Computed values

Compound; Space group; Theory; Result
H4MgCdO4; C2/m; PBE+D3(BJ); "unit cell volume 179.2 Å³; number of atoms in the cell 20"
tetragonal MnPd2PtNi4; P4/mmm; r²SCAN; "unit cell volume 102.5 Å³; number of formula units Z 1"
rhombohedral Ti3Te4; R-3; GGA-PBEsol; unit cell volume (hexagonal axes, Z = 6) 1134 Å³
cubic Ba2BiO6; Fm-3m; MACE-MPA-0 (machine-learned potential); "volume of the conventional unit cell 637.1 Å³; number of formula units Z 4"
monoclinic SiGe3C4; Cm; GGA-PBEsol; conventional cell volume (48 atoms) 551.1 Å³
trigonal Bi4SiSe7; P-3m1; vdW-DF-cx; "volume of the unit cell (12 atoms) 322.8 Å³; volume per atom 26.90 Å³"
NbSe3; P21/m; rVV10; "unit cell volume 545.5 Å³; number of atoms in the cell 24"
Zr3VC4; Pm-3m; GGA-PBEsol; unit cell volume (8 atoms) 94.40 Å³